compound & symmetry & functional & remark & net magnetic moment [μB per formula unit] \\
\hline
Ta2VFe3 & P63/mmc & GGA-PBEsol & other calculations of this phase find no net moment & 2.44 \\
Hf2VNi & P4/mmm, No. 123 & r²SCAN & - & 0.00 \\